Task: estimate the DFT (LDA) result for Sr2Ca (space group I4/mmm).
Answer: mean Fermi velocity 2.328 10⁵ m/s

Q: What does LAK give for CaIn2Sb (space group P4/mmm) (remark: doubtful)?
A: The mean Fermi velocity is 7.812 10⁵ m/s.

Task: estimate the WC result for omega-titanium ([0001] axis strained uniaxially by +0.5%).
Answer: mean Fermi velocity 2.199 10⁵ m/s

Task: estimate the AM05 result for Ti3Ge (space group Pm-3m) (remark: doubtful).
Answer: mean Fermi velocity 2.227 10⁵ m/s

Task: estimate the AM05 result for Ti3Sn (space group Pm-3m) (applied [110]–[001] shear of +1.12%) (remark: doubtful).
Answer: mean Fermi velocity 1.898 10⁵ m/s

Q: What does DFT (PBEsol) give for WNiCoCu (space group F-43m) (on the lattice of WRhCoCu)?
A: The mean Fermi velocity is 2.222 10⁵ m/s and the spin polarisation near the Fermi level is -18.03 %.

Task: estimate the hybrid DFT (HSE06) result for hexagonal close-packed platinum.
Answer: mean Fermi velocity 5.681 10⁵ m/s

Task: estimate the HLE17 result for CdCuZn2 (space group P4/mmm) (remark: doubtful).
Answer: mean Fermi velocity 12.13 10⁵ m/s

Task: estimate the HISS result for Sr2MgAl (space group P4mm).
Answer: mean Fermi velocity 5.060 10⁵ m/s

Task: estimate the DFT (PBEsol) result for platinum monogermanide (PtGe) (space group P4/nmm) (remark: doubtful).
Answer: mean Fermi velocity 8.163 10⁵ m/s

Task: estimate the optPBE-vdW result for CaPtLi2 (space group P4/mmm) (remark: doubtful).
Answer: mean Fermi velocity 4.901 10⁵ m/s

Q: What does hybrid DFT (HSE06) give for L12 TiPt3 (space group Pm-3m) ([001] axis strained uniaxially by -0.5%)?
A: The mean Fermi velocity is 3.564 10⁵ m/s, the energy relative to the unstrained cell is 0.278 meV/atom and the uniaxial stress, positive in tension is -1.222 GPa.

Task: estimate the r2SCAN+rVV10 result for ScZrRuIr (space group F-43m) (remark: doubtful).
Answer: mean Fermi velocity 3.734 10⁵ m/s

Q: What does DFT (PBEsol) give for BaRuAs2 (space group R-3m) (remark: doubtful)?
A: The mean Fermi velocity is 3.151 10⁵ m/s.

Task: estimate the DFT (LDA) result for B2 IrAl (space group Pm-3m) ([001] axis strained uniaxially by -0.75%) (remark: doubtful).
Answer: mean Fermi velocity 3.876 10⁵ m/s

Task: estimate the DFT (PBEsol) result for Pd2PtSn (space group P4/mmm) (ε_biax = -4.5% in the (001) plane, all other strains zero).
Answer: mean Fermi velocity 2.783 10⁵ m/s, energy relative to the unstrained cell 103.0 meV/atom and mean in-plane stress, positive in tension -26.29 GPa

Q: What does DFT (LDA) give for Hf2Sn (space group I4/mmm) ((001)-plane biaxial strain: -1.5%)?
A: The mean Fermi velocity is 3.329 10⁵ m/s.